We ran a learned potential on Al$_{0.64}$Si$_{0.36}$O$_{1.68}$ glass and found that its density is 2.620 g/cm³, its number density is 77.935 atoms/nm³ and its mean coordination of the cations is 4.238. When Rb$_{2}$MnI$_{2}$Cl$_{4}$ (space group #139) is calculated with r2SCAN+U+rVV10, the sizes of spin moments (with spin-orbit coupling, Mn) is 3.62 μB, the sizes of spin moments (with spin-orbit coupling, I) is 0.23 μB and the net spin moment (with spin-orbit coupling) is 3.07 μB per formula unit. We ran r²SCAN on V$_{4}$W$_{3}$Rh (space group #47) and found that its nearest neighbours (V–W) is 2.61 Å and its nearest neighbours (V–Rh) is 2.64 Å. We ran HSE on an interstitial H atom in barium ditelluride (space group #140) (remark: further charges may be stable) and found that its transition level above valence band (+1/-1) is 0.35 eV and its transition level below conduction band (+1/-1) is 0.77 eV.